Computed values

According to PBEsol, the Ti$_{\mathrm{V}}$ defect in magnesium metavanadate in C2/m (on 1 of 12 sublattice sites) (remark: doubtful: a label or description may not fit the structure that was computed) has a cell parameter a of 10.01 Å, a b of 3.424 Å, a unit cell dimension c of 7.047 Å, an average of the 5 shortest interatomic distances from the doping site of 1.887 Å and a change in cell volume per atom of 1.301 %.
At the r2SCAN+rVV10 shifted to the HSE06 gap level, SrThP2 in R-3m shows a long-wavelength refractive index of 3.26, a high-frequency dielectric constant of 10.6, an index of refraction n for 589 nm light of 3.34, a birefringence Δn at long wavelengths of 0.244, a birefringence at a wavelength of 589 nm of 0.434 and a photon energy hν at the 1 per micron onset of direct absorption of 1.21 eV.
At the r²SCAN level, YbAlB4 in Cmmm shows an electronic density of states at the Fermi level N(E$_{F}$) of 0.31 per eV per atom.
At the Boltzmann equation in r2SCAN+rVV10 level, bismuth(III) selenide in R$\bar{3}$m shows a proportion of κ$_{L}$ due to wave-like phonon tunnelling at 300 K (Boltzmann equation, r2SCAN) of 7.00 %, a κ$_{L}$,max/κ$_{L}$,min at 300 K (r2SCAN, BTE) of 3.34, a lattice thermal conductivity along the least conductive direction at 300 K (BTE, r2SCAN) of 0.80 W/mK, a mean fractional phonon linewidth at T = 300 K from r²SCAN Boltzmann transport calculations of 3.60 % and an isotropically averaged lattice contribution to the thermal conductivity at 300 K (vdW-corrected r2SCAN) of 2.04 W/mK. In the lab, it shows a thermal conductivity of 2.4 W/(m K) (tetradymite, 300 K).